Simulation summary

With PET-OMat-S (machine-learned potential), we obtain for orthorhombic ordered CsPbICl1.5Br0.5 [Amm2] a unit cell volume of 832.1 Å³, a number of atoms in the cell of 20 and a volume per atom of 41.60 Å³.
With HSE06, we obtain for Sr2ZrSnO6 [C2/m] a volume of the unit cell (Z = 2) of 270.2 Å³.
With PET-OMAD-S (machine-learned potential), we obtain for hexagonal Ti2TaCu6 [P6/mmm] a unit cell volume (Z = 1) of 116.9 Å³.
Calculations on NbCo3C4 [Pm-3m] with PBEsol yield a cell volume (8 atoms) of 70.21 Å³.
Calculations on orthorhombic ordered Fe2Sb0.5As0.5 [Imma] with SCAN+rVV10 (remark: doubtful) yield a unit-cell volume (24 atoms) of 356.3 Å³.
Calculations on tetragonal HfMo2Ga4 [I4/mmm] with r2SCAN yield a conventional cell volume (14 atoms) of 223.2 Å³.
With MS2, we obtain for LuCo3 [R-3m] a volume of the conventional unit cell (hexagonal axes, Z = 9) of 489.6 Å³.
Calculations on Co2O(SO4) [C2/m] with r2SCAN yield a unit-cell volume (32 atoms) of 356.5 Å³.
Calculations on cubic CsAgH2 [Fd-3m] with r2SCAN yield a cell volume of 627.2 Å³ and a number of atoms in the cell of 32.
With PET-OMat-S (machine-learned potential), we obtain for tetragonal IrPtRu2Ni4Si4 [I4mm] a cell volume V of 301.0 Å³ and a number of formula units Z of 2.
Calculations on trigonal Sr2LaFe2RuO9 [P-3m1] with MACE-MPA-0 (machine-learned potential) yield a cell volume V (Z = 1) of 187.3 Å³.
Calculations on trigonal titanium disulfide [P-3m1] with PBE+D3(BJ) yield a unit cell volume of 53.79 Å³, a number of formula units Z of 1 and a volume per atom of 17.93 Å³.
Calculations on triclinic Mg3W4Se4S4Cl6 [P1] with r2SCAN+rVV10 yield a cell volume (21 atoms) of 453.6 Å³ and a volume per atom of 21.60 Å³.
Calculations on trigonal ordered Ta0.5Nb0.5C [P-3m1] with PET-MAD-S 1.6 (machine-learned potential) yield a conventional cell volume of 104.5 Å³ and a number of atoms in the cell of 8.
With r2SCAN, we obtain for tetragonal Nb4CoNi [P4/mcc] a volume of the conventional unit cell (12 atoms) of 186.0 Å³.
With MACE-MPA-0 (machine-learned potential), we obtain for Hg2Mg3Se3Te2 [Cm] a unit cell volume (20 atoms) of 626.3 Å³.
Calculations on tetragonal MgPbHg2S4 [I-42m] with PBEsol yield a unit cell volume of 425.1 Å³, a number of formula units Z of 2 and a volume per atom of 26.57 Å³.
Calculations on LiCuS [Cmme] with HSE06 yield a conventional cell volume (12 atoms) of 207.8 Å³ and a volume per atom of 17.32 Å³.
Calculations on tetragonal Cu2CoGeTe4 [I-42m] with PET-OMat-S (machine-learned potential) (remark: not the ground state) yield a volume of the unit cell of 426.5 Å³ and a number of atoms in the cell of 16.
With r2SCAN, we obtain for monoclinic Ni7AlSb2 [C2/m] a volume of the conventional unit cell (Z = 2) of 250.2 Å³ and a volume per atom of 12.51 Å³.
Calculations on tetragonal ZrNbW4Cr2N4 [I4mm] with SevenNet-0 (machine-learned potential) yield a unit cell volume (Z = 2) of 282.3 Å³.
With r2SCAN, we obtain for IrBe2Zn [Fm-3m] a volume of the unit cell of 172.6 Å³, a number of formula units Z of 4 and a volume per atom of 10.79 Å³.
With r2SCAN, we obtain for trigonal Hg4Zr8N7 [P-3m1] a unit-cell volume (19 atoms) of 280.2 Å³ and a volume per atom of 14.75 Å³.
With MACE-MPA-0 (machine-learned potential), we obtain for MgMn2Zn4O7 [R3m] (remark: not the ground state) a unit-cell volume (hexagonal axes, Z = 3) of 540.3 Å³.